formula	symmetry	case	functional	median free path ℓ of the phonons that carry heat [nm]	median phonon group velocity (heat-carrying modes) [km s⁻¹]	median τ_ph (heat carriers) [ps]
double perovskite Sr2DyRuO6	-	evaluated at temperature T = 600 K	r2SCAN	11	2.8	3.5
CuWO3F2	P21/m	at 300 K	r2SCAN	10	2.4	4.1